## orthorhombic Er2Ru3Ge5 (#72)
DFT (r2SCAN) results
real relative permittivity (n² − k²) at 633 nm: 11
imaginary part of the dielectric constant at a wavelength of 633 nm: 15

## tetragonal Sr2SnBi4 (#115)
r²SCAN+rVV10 results
real relative permittivity (n² − k²) at 633 nm: 1.1
imaginary part of the dielectric constant at a wavelength of 633 nm: 11

## monoclinic VMnSi4 (#12)
DFT (r2SCAN) results
real relative permittivity (n² − k²) at 633 nm: 19
imaginary part of the dielectric constant at a wavelength of 633 nm: 12

## hexagonal CaZn2Ga3 (#191)
DFT (r2SCAN) results
real relative permittivity (n² − k²) at 633 nm: -5.7
imaginary part of the dielectric constant at a wavelength of 633 nm: 20

## rhombohedral Y8C3Se3S (#166)
DFT (r2SCAN) results
real relative permittivity (n² − k²) at 633 nm: 6.7
imaginary part of the dielectric constant at a wavelength of 633 nm: 8.3

## tetragonal Sc2PdZn (#123)
DFT (r2SCAN) results
real relative permittivity (n² − k²) at 633 nm: -3.6
imaginary part of the dielectric constant at a wavelength of 633 nm: 9.9

## tetragonal YRuSb2 (#129)
DFT (r2SCAN) results
real relative permittivity (n² − k²) at 633 nm: -7.7
imaginary part of the dielectric constant at a wavelength of 633 nm: 16

## orthorhombic YCo3Si2 (#74)
DFT (r2SCAN) results
real relative permittivity (n² − k²) at 633 nm: -0.93
imaginary part of the dielectric constant at a wavelength of 633 nm: 18